DFT results

## tetragonal MoB
PET-MAD-S 1.6 (machine-learned potential) results
unit cell volume (Z = 8): 164.9 Å³
volume per atom: 10.31 Å³

## Ge11 Si1 (Cm)
PBE results
unit cell volume: 567.2 Å³
number of atoms in the cell: 24

## S1 Se2 (C2)
r2SCAN+rVV10 results
unit cell volume: 156.4 Å³
number of atoms in the cell: 6
volume per atom: 26.06 Å³

## Mg3 N1 Zn1 (Pm-3m)
SevenNet-0 (machine-learned potential) results
unit cell volume (Z = 1): 82.05 Å³